Q: What does DFT-r2SCAN give for Lu2Co3NiTl2 (space group Pmm2) (remark: the magnetic order is undecided)?
A: The total magnetic moment is 5.2 μB per formula unit.

Task: estimate the DFT-r2SCAN result for Ba2Pd3O8 (space group R-3m).
Answer: total magnetic moment 0.00 μB per formula unit